compound & symmetry & theory & remark & total spin moment [μB/formula unit] \\
\hline
Ni$_{2}$W$_{3}$N & P4$_{1}$32 & r²SCAN & - & 0.00 \\
AgHfAsO & P4/nmm & r²SCAN & - & 0.00 \\
EuH2S2 & P-3m1 & r²SCAN+rVV10 & - & 7.0 \\
VSc$_{2}$O$_{4}$ & C2/m & r²SCAN+U & - & 0.00 \\
Nb12Mn3Fe & Fm-3 & GGA-PBEsol & - & 0.04 \\
ZrVF6 & I4/mmm & r²SCANh & - & 0.00 \\
Pu$_{2}$Rb$_{2}$Br$_{7}$ & Cmmm & r²SCAN+rVV10 & - & 11.0 \\
VCaO$_{3}$F & P-62c & r²SCAN & - & 0.00 \\
KTiHP$_{2}$O$_{8}$ & Pc & r²SCAN+U & - & 0.00 \\
Al$_{6}$TaTi & P4/mmm & r²SCAN & - & 0.00 \\
Zn$_{3}$PuAs$_{3}$ & R-3 & r²SCAN & - & 0.00 \\
HfPb$_{3}$SiS$_{7}$ & P-3 & r²SCAN+rVV10 & - & 0.00 \\
La3AlCl2 & P4/mmm & r²SCAN+rVV10 & - & 0.60 \\
ZnNiMn$_{2}$N & P4/mmm & r²SCAN & - & 0.00 \\
RuFeSr$_{2}$O$_{6}$ & P4/mbm & r²SCAN & the magnetic order is undecided & 7.0 \\
HfCrNaTe$_{4}$ & Cm & LAK & other calculations of this phase find no net moment & 3.00 \\
Ga$_{8}$LiCs$_{3}$ & I-4m2 & r²SCAN & - & 0.00 \\
Rh$_{2}$NiO$_{4}$ & Imma & r²SCAN+U & - & 0.00 \\
AgPt$_{3}$ & R-3m & r²SCAN & the magnetic order is undecided & 0.34 \\
Ni$_{9}$PtPdMn & P4mm & r²SCAN & another spin order may be lower & 10.73 \\
C$_{28}$H$_{34}$CuN$_{4}$O$_{6}$ & P-1 & r²SCAN+rVV10 & - & 1.00 \\
In$_{2}$Mg$_{2}$S$_{5}$ & P-3m1 & HSE & - & 0.00 \\
RuScB$_{2}$ & Pnma & r²SCAN & - & 0.00 \\
Ga$_{2}$CoHf$_{6}$ & P-62m & r²SCAN & - & 0.4 \\
ThSmAs$_{2}$S$_{2}$ & P4mm & GGA-PBE & 4f moments left out & 0.00 \\
Hf$_{2}$Mg$_{2}$Te$_{4}$IBr$_{3}$ & P-3m1 & r²SCAN+rVV10 & - & 0.00 \\
PbBr6 & C2/m & r²SCAN & - & 0.00 \\
NaSiH$_{2}$ & P-3m1 & r²SCAN & - & 0.00 \\
Fe$_{2}$RuCa$_{2}$BaO$_{9}$ & P3m1 & PBEsol+U & another spin order may be lower & 9.28 \\
InLu$_{3}$O$_{6}$ & R3 & HSE & - & 0.00 \\
OsTi$_{2}$O$_{6}$ & P4$_{2}$/mnm & r²SCAN & - & 0.00 \\
FeSc$_{2}$MnO$_{6}$ & R-3 & LAK & not the ground state & 6.97 \\